{"compound": "brownmillerite Sr2In2O5", "system": "La_{Sr} defect, defect formation energy minimized over growth conditions", "method": "r2SCAN with HSE06 band edges", "E_form at the VBM (q = +1) [eV]": -1.81, "E_form at the VBM (q = 0) [eV]": 0.47}